## Cs3Na3CdBr8 (R-3m)
r²SCAN+rVV10 results
mean atoms-in-molecules (AIM) basin volume for Cs: 38.1 Å3
mean atoms-in-molecules (AIM) basin volume for Na: 9.9 Å3
mean atoms-in-molecules (AIM) basin volume for Cd: 17.5 Å3
mean atoms-in-molecules (AIM) basin volume for Br: 42.1 Å3

## Cu2InF6 (Pnnm)
r²SCAN+U results
mean atoms-in-molecules (AIM) basin volume for Cu: 11.1 Å3
mean atoms-in-molecules (AIM) basin volume for In: 11.4 Å3
mean atoms-in-molecules (AIM) basin volume for F: 14.7 Å3

## Zr6MoSb2 (P-62m)
r²SCAN results
mean atoms-in-molecules (AIM) basin volume for Zr: 18.0 Å3
mean atoms-in-molecules (AIM) basin volume for Mo: 27.9 Å3
mean atoms-in-molecules (AIM) basin volume for Sb: 31.1 Å3

## C7HClKNO4 (P2_1/c)
r²SCAN+rVV10 results
mean atoms-in-molecules (AIM) basin volume for K: 19.8 Å3
mean atoms-in-molecules (AIM) basin volume for C: 7.8 Å3
mean atoms-in-molecules (AIM) basin volume for O: 17.0 Å3
mean atoms-in-molecules (AIM) basin volume for N: 20.8 Å3
mean atoms-in-molecules (AIM) basin volume for H: 1.5 Å3
mean atoms-in-molecules (AIM) basin volume for Cl: 27.8 Å3

## BaLa2Ag2Sn2 (R-3m)
r²SCAN results
mean atoms-in-molecules (AIM) basin volume for Ba: 31.7 Å3
mean atoms-in-molecules (AIM) basin volume for La: 24.0 Å3
mean atoms-in-molecules (AIM) basin volume for Ag: 27.4 Å3
mean atoms-in-molecules (AIM) basin volume for Sn: 37.9 Å3

## K4HfSb2F14 (P-1)
r²SCAN results
mean atoms-in-molecules (AIM) basin volume for K: 19.0 Å3
mean atoms-in-molecules (AIM) basin volume for Hf: 9.7 Å3
mean atoms-in-molecules (AIM) basin volume for Sb: 19.8 Å3
mean atoms-in-molecules (AIM) basin volume for F: 15.5 Å3

## PbPa2O6 (P-3m1)
r²SCAN results
mean atoms-in-molecules (AIM) basin volume for Pb: 20.4 Å3
mean atoms-in-molecules (AIM) basin volume for Pa: 15.2 Å3
mean atoms-in-molecules (AIM) basin volume for O: 13.0 Å3

## Cs3LaY2Se6 (C2/m)
r²SCAN+rVV10 results
mean atoms-in-molecules (AIM) basin volume for Cs: 37.6 Å3
mean atoms-in-molecules (AIM) basin volume for La: 22.2 Å3
mean atoms-in-molecules (AIM) basin volume for Y: 15.6 Å3
mean atoms-in-molecules (AIM) basin volume for Se: 38.7 Å3

## CoVO3 (P-1)
r²SCAN+U results
mean atoms-in-molecules (AIM) basin volume for Co: 9.0 Å3
mean atoms-in-molecules (AIM) basin volume for V: 7.0 Å3
mean atoms-in-molecules (AIM) basin volume for O: 11.4 Å3

## Ca2Zn3GaAl4 (P-4m2)
r²SCAN results
mean atoms-in-molecules (AIM) basin volume for Ca: 14.5 Å3
mean atoms-in-molecules (AIM) basin volume for Zn: 25.6 Å3
mean atoms-in-molecules (AIM) basin volume for Ga: 25.8 Å3
mean atoms-in-molecules (AIM) basin volume for Al: 15.4 Å3

## Y4Bi2AsS (P2/m)
r²SCAN+rVV10 results
mean atoms-in-molecules (AIM) basin volume for Y: 16.5 Å3
mean atoms-in-molecules (AIM) basin volume for Bi: 41.4 Å3
mean atoms-in-molecules (AIM) basin volume for As: 34.7 Å3
mean atoms-in-molecules (AIM) basin volume for S: 30.5 Å3

## NaUO3Cl (P2_1/m)
r²SCAN+rVV10 results
mean atoms-in-molecules (AIM) basin volume for Na: 9.0 Å3
mean atoms-in-molecules (AIM) basin volume for U: 15.0 Å3
mean atoms-in-molecules (AIM) basin volume for O: 15.6 Å3
mean atoms-in-molecules (AIM) basin volume for Cl: 34.4 Å3